Q: What does HSE06 with spin–orbit coupling give for the GaSb/MgS$_{1-x}$Te$_x$ (x = 0.5) heterojunction, (110) orientation, at the in-plane lattice constant of GaSb?
A: The barrier height for holes going from GaSb to MgS$_{0.5}$Te$_{0.5}$ is 1.671 eV, the computed E$_g$(GaSb) is 0.593 eV and the computed E$_g$(MgS$_{0.5}$Te$_{0.5}$) is 2.733 eV.